optB86b-vdW predicts that ordered Bi2Te0.5Se2.5 (No. 8) has an energy of mixing from Bi2Te3 and Bi2Se3 in the R3m structure of -0.510 meV/atom.